Computed values

With DFT-HSE06, we obtain for CdPbF6 [R-3] (+3% biaxial strain in the (0001) plane) (remark: doubtful: it relaxed to a cell whose proportions differ from the given one's by over 8%) a calculated E<sub>g</sub> of 4.15 eV. Calculations on monoclinic NbMnMg<sub>2</sub>N<sub>4</sub> [P2/m, monoclinic] with r²SCAN + spin-orbit coupling yield a Nb orbital magnetic moment (spin quantization axis along b) of -0.002 μB.